DFT results

PBE+U gives BaCoF4 [Cmc21, orthorhombic] a m_spin(Co) of 2.59 μ_B. In the lab, BaCoF4 (Cmc21) shows an ordered moment of 3.4 μB (for Co, 4.7 K).